Computed values

| formula | space group | theory | result |
|---|---|---|---|
| tetragonal VPd₆Bi | P4/mmm | r²SCAN | largest on-site spin moment (sphere-integrated) 1.90 μ_B |
| orthorhombic CaCoB₁₄ | Imma | r²SCAN | largest on-site spin moment (sphere-integrated) 1.92 μ_B; energy of the lowest competing magnetic order relative to the lowest altermagnetic order -38 meV per magnetic atom |
| Ba2LuOsO6 | Fm-3m | r²SCAN | largest on-site spin moment (sphere-integrated) 1.33 μ_B |
| cubic YCu₄Co₃O₁₂ | Im3̄ | r2SCAN+U | largest on-site spin moment (sphere-integrated) 1.83 μ_B |
| triclinic BiNiO(AsO₄) | P1̄ | r2SCAN+U | largest on-site spin moment (sphere-integrated) 1.71 μ_B |
| monoclinic Ag₂Mn₂TaS₆ | C2/m | r²SCAN | largest on-site spin moment (sphere-integrated) 3.97 μ_B |
| orthorhombic RbCuPaSe₃ | Cmcm | r2SCAN+rVV10 | largest on-site spin moment (sphere-integrated) 0.98 μ_B |
| orthorhombic Ag₃OsBr₈ | C222 | r2SCAN+rVV10 | largest on-site spin moment (sphere-integrated) 1.23 μ_B |
| Mg8Mn3O11 | R-3m | r2SCAN+U | largest on-site spin moment (sphere-integrated) 4.24 μ_B |
| rhombohedral KGdS₂ | R3̄m | r2SCAN+rVV10 | largest on-site spin moment (sphere-integrated) 6.97 μ_B |
| monoclinic SrNbF₆ | C2 | r²SCAN | largest on-site spin moment (sphere-integrated) 0.48 μ_B |
| trigonal SrPtGeO₆ | P3̄1c | r²SCAN | largest on-site spin moment (sphere-integrated) 0.51 μ_B |